[DFT (PBEsol)] ordered In0.5Al0.5Sb (Pmm2): lowest optical-branch frequency at the BZ center (negative for an imaginary mode) = 32.60 1/cm, mean phonon thermal conductivity κph at a temperature of 300 K = 9.412 W/m-K, κl,avg (300 K, no isotope scattering) = 9.467 W/m-K
[HISS] WC-type MoP, -1% (11-20) biaxial strain: lowest optical-branch frequency at the BZ center (negative for an imaginary mode) = 444.5 1/cm
[hybrid DFT (HSE06)] VIr2Zn (P4/mmm), at 4 GPa: lowest optical-branch frequency at the BZ center (negative for an imaginary mode) = 78.98 1/cm
[DFT (PBEsol)] β-TiCu3, under uniaxial strain of -0.5% in the [100] direction: lowest optical-branch frequency at the BZ center (negative for an imaginary mode) = 118.6 1/cm